First-principles data

r2SCAN meta-GGA run on Ni₂Ca₃O₇ (Cmc2₁) finished: flatness of the equilibrium shape = 1.481